Ag2MgScF7 in Imm2, #44
functional: DFT (r2SCAN)
remark: signs depend on the cell's orientation
SHG coefficient d33: 0.16 pm/V
SHG coefficient d32: 0.16 pm/V
SHG coefficient d31: 0.09 pm/V

SrGeSe2 in Pmc21, #26
functional: DFT (r2SCAN)
remark: signs depend on the cell's orientation
SHG coefficient d31: -65.6 pm/V
SHG coefficient d33: -22.3 pm/V
SHG coefficient d32: -5.65 pm/V

Pb3Zn3(TeO6)(PO4)2 in P321, #150
functional: DFT (r2SCAN)
remark: signs depend on the cell's orientation
SHG coefficient d11: -3.92 pm/V

NaAlP2S6 in Fdd2
functional: DFT (r2SCAN)
remark: signs depend on the cell's orientation
SHG coefficient d33: 3.89 pm/V
SHG coefficient d31: -2.55 pm/V
SHG coefficient d32: 0.73 pm/V

LuInO3 in P63cm, #185
functional: DFT (r2SCAN)
remark: signs depend on the cell's orientation
SHG coefficient d31: -0.73 pm/V
SHG coefficient d33: 0.53 pm/V

NH4AgMoS4 in I-4, #82
functional: DFT (r2SCAN)
remark: signs depend on the cell's orientation
SHG coefficient d14: -33.5 pm/V
SHG coefficient d31: -7.47 pm/V

TiSnO4 in I-4m2, #119
functional: DFT (r2SCAN)
remark: signs depend on the cell's orientation
SHG coefficient d31: -9.08 pm/V

ScTiTaO6 in P42nm, #102
functional: DFT (r2SCAN)
remark: signs depend on the cell's orientation
SHG coefficient d31: -2.99 pm/V
SHG coefficient d33: 1.79 pm/V

Zr3O3N2 in Cm, #8
functional: DFT (r2SCAN)
remark: signs depend on the cell's orientation
SHG coefficient d13: -5.93 pm/V
SHG coefficient d12: 3.98 pm/V
SHG coefficient d32: 3.28 pm/V
SHG coefficient d11: 3.13 pm/V
SHG coefficient d33: -2.61 pm/V
SHG coefficient d31: -0.51 pm/V

wurtzite-derived Mg2SbN3 in Cmc21, #36
functional: DFT (r2SCAN)
remark: signs depend on the cell's orientation
SHG coefficient d31: -4.35 pm/V
SHG coefficient d33: 1.17 pm/V
SHG coefficient d32: -0.75 pm/V

PtSnS in Pca21, #29
functional: DFT (r2SCAN)
remark: signs depend on the cell's orientation
SHG coefficient d33: 108 pm/V
SHG coefficient d32: -28.0 pm/V
SHG coefficient d31: -21.1 pm/V

MgCd2O3 in Cc
functional: DFT (r2SCAN)
remark: signs depend on the cell's orientation
SHG coefficient d33: -29.0 pm/V
SHG coefficient d12: -15.5 pm/V
SHG coefficient d11: 14.0 pm/V
SHG coefficient d31: 9.90 pm/V
SHG coefficient d32: 9.59 pm/V
SHG coefficient d13: -1.44 pm/V

ZnIn2TeS3 in P1, #1
functional: DFT (r2SCAN)
remark: signs depend on the cell's orientation
SHG coefficient d13: -2.17 pm/V
SHG coefficient d33: 2.06 pm/V
SHG coefficient d31: 0.39 pm/V
SHG coefficient d16: -0.04 pm/V

K4SrSi3O9 in Ama2, #40
functional: DFT (r2SCAN)
remark: signs depend on the cell's orientation
SHG coefficient d33: -0.18 pm/V
SHG coefficient d32: -0.16 pm/V
SHG coefficient d31: 0.09 pm/V

AgGaGeSe4 in I-4, #82
functional: DFT (r2SCAN)
remark: signs depend on the cell's orientation
SHG coefficient d14: 56.3 pm/V
SHG coefficient d31: -15.8 pm/V

Ba2MoO5 in I4mm
functional: DFT (r2SCAN)
remark: signs depend on the cell's orientation
SHG coefficient d33: 2.01 pm/V
SHG coefficient d31: 0.83 pm/V